DFT results

With MACE-MPA-0 (machine-learned potential), we obtain for a neutral Ge vacancy in PbGeP2O8 in C2/c (48-atom cell, from the pure elements) a formation enthalpy of 10.35 eV.

With DFT-r2SCAN, we obtain for orthorhombic TeTiZr in Pnma an interband ε2 at 3 eV of 13 and an interband ε2 at 5 eV of 7.5.

With r2SCAN, from the Fermi surface, we obtain for orthorhombic MoTa in Imma a directionally averaged Drude plasma energy of 6.54 eV.

Calculations on tetragonal FeInNNi2 in P4/mmm with DFT-r2SCAN yield an elastic stiffness constant C11 of 297 GPa, an elastic stiffness constant C12 of 134 GPa, an elastic stiffness constant C13 of 116 GPa, an elastic stiffness constant C33 of 347 GPa, an elastic stiffness constant C44 of 72.5 GPa and an elastic stiffness constant C66 of 74.0 GPa.

With AM05, we obtain for rhombohedral AlInMgO4 in R3m a calculated bandgap energy of 2.66 eV.

With DFT-r2SCAN, we obtain for orthorhombic As4Ni4Zr3 in Immm a formation energy from the elements of -0.82 eV atom⁻¹.

Calculations on rhombohedral CaLa2P in R-3m with r2SCAN+rVV10 yield a highest spin moment in any atom-centred sphere of 0.16 Bohr magnetons.

With DFT-r2SCAN, we obtain for tetragonal Hf4WZn3 in P4/mmm a number of 5d electrons per hafnium atom in filled states of 3.4, an occupied Hf 5d band center relative to the Fermi level of -1.87 eV, a number of 5d electrons per tungsten atom in filled states of 5.1, an occupied W 5d band center relative to the Fermi level of -1.64 eV, a number of 3d electrons per zinc atom in filled states of 9.9 and an occupied Zn 3d band center relative to the Fermi level of -7.23 eV.

Calculations on Ba2Au3Ga6 in P-62m with DFT-r2SCAN yield an interband ε2 at 3 eV of 12 and an interband ε2 at 5 eV of 5.0.

Calculations on triclinic F6HHfTl in P1 with DFT-HSE06 yield a lowest Γ-point phonon frequency excluding acoustic modes (imaginary reported as negative) of 31.31 1/cm.

Calculations on amorphous (HfO2)0.907(La2O3)0.066(Al2O3)0.027 with r2SCAN+rVV10 (remark: a learned potential made the glass) yield a material density of 8.805 g/cc, a Young's modulus of 139.643 GPa, a mean coordination of the cations of 6.466, an average bond distance of 2.156 Å and a ΔE_form of -3.726 eV atom⁻¹.

With r2SCAN+rVV10, we obtain for CsK2Cu3As2 in R-3m a calculated bandgap energy of 1.20 eV.

With DFT-r2SCAN, we obtain for Na2MgUS4 in P2/m a distance to the convex hull of 24 meV per atom, a cohesive energy of 4.33 eV atom⁻¹ and a D_calc of 4.17 g/cc.

Calculations on orthorhombic BrCl3Cs2Pd in Amm2 with r2SCAN+rVV10 yield a calculated bandgap energy of 1.82 eV.

With DFT-HSE06, we obtain for monoclinic tungsten pentafluoride (WF5) in C2/c a max. abs. magnetic moment per W atom (within atomic spheres) of 0.41 Bohr magnetons.

With DFT (LDA), we obtain for BaCuZnGa2 in I-4m2 a calculated bandgap energy of 0.00 eV.

With DFT-r2SCAN, we obtain for Ni3PtGa4 in R3 an elastic stiffness constant C15 of 2.0 GPa.

With DFT-r2SCAN, we obtain for tetragonal Ga2Ir2Y in P4/nmm a density of states at the Fermi level of 0.40 per eV per atom.

With r2SCAN+U, we obtain for monoclinic Ca2K3O6U in C2/m a root-mean-square displacement of potassium atoms along a at 298 K of 0.119 Å, a root-mean-square displacement of potassium atoms along b at 298 K of 0.114 Å, a root-mean-square displacement of potassium along the c axis at 298 K of 0.104 Å, a root-mean-square displacement of calcium atoms along a at 298 K of 0.073 Å, a root-mean-square displacement of calcium atoms along b at 298 K of 0.072 Å and a root-mean-square displacement of calcium along the c axis at 298 K of 0.088 Å.

With DFT-r2SCAN, we obtain for rhombohedral CaPdPt8Sr2 in R-3m a number of 4d electrons per palladium atom in filled states of 9.4, an occupied Pd 4d band center relative to the Fermi level of -2.92 eV, a number of 5d electrons per platinum atom in filled states of 9.1 and an occupied Pt 5d band center relative to the Fermi level of -3.19 eV.

Calculations on neutral V_Ge (site 1 of 2) in orthorhombic GeKRbZn in Amm2 (32-site supercell) with AM05 yield a highest spin magnetic moment among all atomic sites of 0.000 Bohr magnetons.

Calculations on a (11-20)-oriented hexagonal KSe2V surface in P63/mmc (6.9-Å-thick slab) with DFT-PBEsol (remark: doubtful: the cells may differ in a second way, such as a distortion that only some of them made, so their differences needn't come from the stated change) yield a surface EA of 2.79 eV.

Calculations on hexagonal Ir2La3PtSn3 in P-62m with PET-OMAD-S (machine-learned potential) yield a formation energy from the elements of -0.92 eV atom⁻¹.

Calculations on triclinic C17H20O2 in P-1 with r2SCAN+rVV10 yield a formation energy from the elements of -0.17 eV atom⁻¹.